DFT results

compound & symmetry & method & mass-specific isochoric heat capacity at 298 K [kJ/(kg K)] \\
\hline
tetragonal LaYV$_{2}$O$_{8}$ (lanthanum yttrium vanadium oxide) & I-4m2, no. 119 & r2SCAN meta-GGA & 0.489 \\
monoclinic La$_{2}$O$_{6}$Se & C2/c, no. 15 & r2SCAN meta-GGA & 0.386 \\
orthorhombic K$_{5}$ScO$_{4}$ (potassium scandium oxide) & Pmmn, no. 59 & r2SCAN meta-GGA & 0.726 \\
Ba2BiFeS5 & Pnma & r2SCAN+rVV10 & 0.299 \\